DFT results

r2SCAN+U gives Cu2Mn3Ti(PO4)6 (P1) a magnetisation μ0M of 0.25 T.
DFT (r2SCAN) predicts that La2MnCu3Ge4 (P-4m2) has a magnetisation μ0M of 0.25 T and a spin polarisation at the Fermi level of 42 %.
DFT (r2SCAN) predicts that Y4NiBi (P21/m) has a magnetisation μ0M of 0.050 T and a spin polarisation at the Fermi level of 15 %.
DFT (r2SCAN) predicts that La2YMg5 (I4/mmm) has a magnetisation μ0M of 0.020 T and a spin polarisation at the Fermi level of -1 %.
r2SCAN+U predicts that Ca2LaMn3O9 (Pnma) has a magnetisation μ0M of 0.71 T and a spin polarisation at the Fermi level of 100 %.
DFT (r2SCAN) gives V2Ni3Rh4 (C2/m) a magnetisation μ0M of 0.14 T and a spin polarisation at the Fermi level of -28 %.
DFT (r2SCAN) gives Ti4Fe3Co2 (P-3m1) a magnetisation μ0M of 0.52 T and a spin polarisation at the Fermi level of 49 %.
DFT (r2SCAN) gives YNi4Pd (F-43m) a magnetisation μ0M of 0.28 T and a spin polarisation at the Fermi level of -55 %.
DFT (r2SCAN) gives V6MnFe5 (Immm) a magnetisation μ0M of 0.32 T and a spin polarisation at the Fermi level of 38 %.
r2SCAN+U+rVV10 gives CsRb2Cu2Cl6 (C2/m) a magnetisation μ0M of 0.033 T and a spin polarisation at the Fermi level of -100 %.
DFT (r2SCAN) predicts that NaPuMoO4(SeO4) (I-4) has a magnetisation μ0M of 0.37 T.
r2SCAN+U gives double perovskite Y2CoMnO6 a magnetisation μ0M of 0.64 T.
DFT (r2SCAN) gives K2NpPuN4 (P2/m) a magnetisation μ0M of 0.43 T.
DFT (r2SCAN) gives La5Rh2Sn (I4/mcm) a magnetisation μ0M of 0.045 T and a spin polarisation at the Fermi level of -16 %.
DFT (r2SCAN) predicts that Ca2CrH6 (Fm-3m) has a magnetisation μ0M of 0.25 T and a spin polarisation at the Fermi level of -100 %.
DFT (r2SCAN) gives NiNb4Se8 (P63/mmc) a magnetisation μ0M of 0.076 T and a spin polarisation at the Fermi level of -5 %.